{"compound": "monoclinic bismuth disulfide", "space_group": "C2/m", "system": "at T = 300 K", "method": "r²SCAN+rVV10", "κ_L [W/(m·K)]": 2.3, "isotopically pure lattice thermal conductivity [W/(m·K)]": 2.3, "lattice contribution to the thermal conductivity with 100 nm grains [W/(m·K)]": 1.8, "lattice thermal diffusivity (D_lat) [mm²/s]": 1.6, "heat capacity at constant volume (C_v) [MJ/(m³ K)]": 1.45, "heat-capacity-weighted anharmonic linewidth (% of frequency)": 4.2}
{"compound": "SrS2", "space_group": "I4/mcm", "system": "at 600 K", "method": "r²SCAN", "lattice contribution to the thermal conductivity parallel to a [W/(m·K)]": 2.4, "lattice contribution to the b-axis thermal conductivity [W/(m·K)]": 2.4, "κ_L,c [W/(m·K)]": 2.0}
{"compound": "Gd2SiO4Te", "space_group": "Pbcm", "system": "at 600 K", "method": "r²SCAN", "lattice contribution to the thermal conductivity parallel to a [W/(m·K)]": 1.3, "lattice contribution to the b-axis thermal conductivity [W/(m·K)]": 1.7, "κ_L,c [W/(m·K)]": 1.1}
{"compound": "monoclinic InIrO4", "space_group": "P2/c", "system": "at T = 300 K", "method": "r²SCAN", "κ_L [W/(m·K)]": 13, "isotopically pure lattice thermal conductivity [W/(m·K)]": 13, "lattice contribution to the thermal conductivity with 100 nm grains [W/(m·K)]": 7.8, "lattice thermal diffusivity (D_lat) [mm²/s]": 5.0, "heat capacity at constant volume (C_v) [MJ/(m³ K)]": 2.70, "heat-capacity-weighted anharmonic linewidth (% of frequency)": 1.1}
{"compound": "In4As3P", "space_group": "Pmm2", "system": "at 300 K", "method": "r²SCAN+rVV10", "lattice contribution to the thermal conductivity parallel to a [W/(m·K)]": 28, "lattice contribution to the b-axis thermal conductivity [W/(m·K)]": 28, "κ_L,c [W/(m·K)]": 26}
{"compound": "tetragonal Zn2SeS", "space_group": "P-4m2", "system": "at T = 600 K", "method": "r²SCAN", "lattice contribution to the thermal conductivity parallel to a [W/(m·K)]": 8.6, "lattice contribution to the b-axis thermal conductivity [W/(m·K)]": 8.6, "κ_L,c [W/(m·K)]": 7.6}
{"compound": "trigonal divanadium carbide", "space_group": "P-3m1", "system": "at T = 600 K", "method": "r²SCAN", "remark": "metallic, and in good metals electrons carry most of the heat; by r2SCAN, their part is 30 W/(m K) at 300 K; the lattice part leaves out scattering by electrons, so may be too high", "κ_L [W/(m·K)]": 62, "isotopically pure lattice thermal conductivity [W/(m·K)]": 62, "lattice contribution to the thermal conductivity with 100 nm grains [W/(m·K)]": 39, "lattice thermal diffusivity (D_lat) [mm²/s]": 18, "heat capacity at constant volume (C_v) [MJ/(m³ K)]": 3.51, "heat-capacity-weighted anharmonic linewidth (% of frequency)": 0.69}
{"compound": "orthorhombic Ba2MoO5", "space_group": "Pna21", "system": "at T = 600 K", "method": "r²SCAN", "lattice contribution to the thermal conductivity parallel to a [W/(m·K)]": 0.87, "lattice contribution to the b-axis thermal conductivity [W/(m·K)]": 0.88, "κ_L,c [W/(m·K)]": 1.2}
{"compound": "monoclinic Ca2Mn3O8", "space_group": "C2/m", "system": "at T = 600 K", "method": "r²SCAN+U", "κ_L [W/(m·K)]": 8.1, "isotopically pure lattice thermal conductivity [W/(m·K)]": 8.1, "lattice contribution to the thermal conductivity with 100 nm grains [W/(m·K)]": 5.9, "lattice thermal diffusivity (D_lat) [mm²/s]": 2.5, "heat capacity at constant volume (C_v) [MJ/(m³ K)]": 3.29, "heat-capacity-weighted anharmonic linewidth (% of frequency)": 1.8}
{"compound": "rhombohedral NaLa6OsI12", "space_group": "R-3", "system": "at T = 300 K", "method": "r²SCAN+rVV10", "κ_L [W/(m·K)]": 0.55, "isotopically pure lattice thermal conductivity [W/(m·K)]": 0.55, "lattice contribution to the thermal conductivity with 100 nm grains [W/(m·K)]": 0.41, "lattice thermal diffusivity (D_lat) [mm²/s]": 0.55, "heat capacity at constant volume (C_v) [MJ/(m³ K)]": 0.99, "heat-capacity-weighted anharmonic linewidth (% of frequency)": 3.0}
{"compound": "monoclinic BaAsS3", "space_group": "P21/c", "system": "at T = 300 K", "method": "r²SCAN+rVV10", "κ_L [W/(m·K)]": 1.3, "isotopically pure lattice thermal conductivity [W/(m·K)]": 1.3, "lattice contribution to the thermal conductivity with 100 nm grains [W/(m·K)]": 0.89, "lattice thermal diffusivity (D_lat) [mm²/s]": 0.95, "heat capacity at constant volume (C_v) [MJ/(m³ K)]": 1.39, "heat-capacity-weighted anharmonic linewidth (% of frequency)": 2.7}
{"compound": "monoclinic NiCr2S4", "space_group": "C2/m", "system": "at T = 600 K", "method": "r²SCAN", "κ_L [W/(m·K)]": 3.0, "isotopically pure lattice thermal conductivity [W/(m·K)]": 3.1, "lattice contribution to the thermal conductivity with 100 nm grains [W/(m·K)]": 2.5, "lattice thermal diffusivity (D_lat) [mm²/s]": 1.2, "heat capacity at constant volume (C_v) [MJ/(m³ K)]": 2.49, "heat-capacity-weighted anharmonic linewidth (% of frequency)": 3.4}